With r²SCAN, we obtain for LiAc2InS5 (space group Cmc21) an energy above the convex hull of 7 meV atom⁻¹, a cohesive energy of the solid of 4.77 eV per atom, a mass density of 5.72 g/cm³ and a ΔEf with SOC of -1.902 eV per atom.
Calculations on ZnAs2 (zinc diarsenide) (space group I4122) with r²SCAN yield an energy above the convex hull of 82 meV atom⁻¹, a cohesive energy of the solid of 2.55 eV per atom and a mass density of 5.55 g/cm³. When ZnAs2 (P21/c) is measured, the density is 5.08 g/cm³.
Calculations on TlPdScCl6 (space group P312) with r2SCAN+rVV10 yield an energy above the convex hull of 59 meV atom⁻¹, a cohesive energy of the solid of 3.68 eV per atom, a mass density of 3.74 g/cm³ and a ΔEf with SOC of -1.560 eV per atom.
With r²SCAN, we obtain for Ag2WO4 (silver tungsten oxide) (space group Pnnm) an energy above the convex hull of 0.0 meV atom⁻¹, a cohesive energy of the solid of 4.99 eV per atom, a mass density of 8.12 g/cm³ and a ΔEf with SOC of -1.400 eV per atom. Measurements on Ag2WO4 (high-temperature, Pnn2) find a density of 7.88 g/cm³. Measurements on Ag2WO4 (phase not stated) find a formation enthalpy of -965.71 kJ/mol.
With r2SCAN+U, we obtain for NaMnAlF6 (space group P-31c) an energy above the convex hull of 18 meV atom⁻¹ and a mass density of 3.48 g/cm³.
With r2SCAN+U, we obtain for CoPtTeO6 (space group P42nm) an energy above the convex hull of 0.0 meV atom⁻¹, a mass density of 8.05 g/cm³ and a ΔEf with SOC of -1.092 eV per atom.
Calculations on Ba3Sb2O8 (space group R-3m) with r²SCAN yield an energy above the convex hull of 60 meV atom⁻¹, a cohesive energy of the solid of 4.94 eV per atom, a mass density of 5.70 g/cm³ and a ΔEf with SOC of -2.326 eV per atom.
With r2SCAN+rVV10, we obtain for Sr2InSbTe5 (space group Cmc21) an energy above the convex hull of 17 meV atom⁻¹, a cohesive energy of the solid of 3.48 eV per atom, a mass density of 5.71 g/cm³ and a ΔEf with SOC of -1.040 eV per atom.
With r²SCAN, we obtain for RbKNpF6 (space group P-31c) an energy above the convex hull of 67 meV atom⁻¹, a cohesive energy of the solid of 4.83 eV per atom, a mass density of 3.99 g/cm³ and a ΔEf with SOC of -3.577 eV per atom.
With r2SCAN+U+rVV10, we obtain for FeC2O4·2H2O (space group C2/c) an energy above the convex hull of 41 meV atom⁻¹ and a mass density of 2.52 g/cm³.
Calculations on spinel CdSc2Se4 with r2SCAN+rVV10 yield an energy above the convex hull of 0.0 meV atom⁻¹, a cohesive energy of the solid of 4.56 eV per atom and a mass density of 4.86 g/cm³.
With r2SCAN+rVV10, we obtain for TaSbF10 (space group P-1) an energy above the convex hull of 2 meV atom⁻¹, a cohesive energy of the solid of 4.63 eV per atom, a mass density of 4.79 g/cm³ and a ΔEf with SOC of -2.958 eV per atom.
Calculations on LiIn5I6 (space group C2/m) with r2SCAN+rVV10 yield an energy above the convex hull of 56 meV atom⁻¹, a cohesive energy of the solid of 2.57 eV per atom, a mass density of 5.13 g/cm³ and a ΔEf with SOC of -0.591 eV per atom.
Calculations on K2PbCu(NO2)6 (potassium lead copper nitrite) (space group Fmmm) with r2SCAN+U yield an energy above the convex hull of 136 meV atom⁻¹, a mass density of 3.43 g/cm³ and a ΔEf with SOC of -0.706 eV per atom.
Calculations on RaNbF6 (space group C2/m) with r²SCAN yield an energy above the convex hull of 0.0 meV atom⁻¹, a cohesive energy of the solid of 5.29 eV per atom, a mass density of 5.61 g/cm³ and a ΔEf with SOC of -3.643 eV per atom.
Calculations on Rb6US6 (space group R-3) with r2SCAN+rVV10 yield an energy above the convex hull of 0.0 meV atom⁻¹, a cohesive energy of the solid of 3.73 eV per atom, a mass density of 4.03 g/cm³ and a ΔEf with SOC of -1.476 eV per atom.
With r2SCAN+rVV10, we obtain for C16H16Cl2N4O6 (space group P-1) an energy above the convex hull of 218 meV atom⁻¹, a cohesive energy of the solid of 4.92 eV per atom and a mass density of 1.58 g/cm³.
Calculations on Ba5SrLa2Fe4O15 (space group Cc) with r2SCAN+U yield an energy above the convex hull of 0.0 meV atom⁻¹ and a mass density of 5.88 g/cm³.
Calculations on KVO2(SeO4)·H2O (space group P21/c) with r²SCAN yield an energy above the convex hull of 8 meV atom⁻¹, a cohesive energy of the solid of 4.26 eV per atom and a mass density of 3.16 g/cm³.
Calculations on Cs4KLiFe2F12 (space group R-3m) with r2SCAN+U yield an energy above the convex hull of 0.0 meV atom⁻¹ and a mass density of 4.25 g/cm³.
With r2SCAN+rVV10, we obtain for Fr2BrCl (space group R-3m) an energy above the convex hull of 52 meV atom⁻¹, a mass density of 4.96 g/cm³ and a ΔEf with SOC of -2.077 eV per atom.
With r2SCAN+rVV10, we obtain for CrPHS (space group R3m) an energy above the convex hull of 207 meV atom⁻¹, a cohesive energy of the solid of 3.54 eV per atom and a mass density of 3.56 g/cm³.
With r2SCAN+U+rVV10, we obtain for MnGa2Cl8 (space group Pc) an energy above the convex hull of 0.0 meV atom⁻¹ and a mass density of 2.83 g/cm³.
With r²SCAN, we obtain for Ag(BF4)F (space group P4/n) an energy above the convex hull of 0.0 meV atom⁻¹, a cohesive energy of the solid of 4.25 eV per atom and a mass density of 4.01 g/cm³.